PBEsol run on tetragonal ZrAl₂Si (#139) finished: c13 = 46.81 GPa, c33 = 216.8 GPa, c44 = 71.91 GPa, Voigt-Reuss-Hill Poisson ratio ν_VRH = 0.222, polycrystalline longitudinal sound velocity = 7.191 km s⁻¹, polycrystalline transverse sound velocity = 4.300 km s⁻¹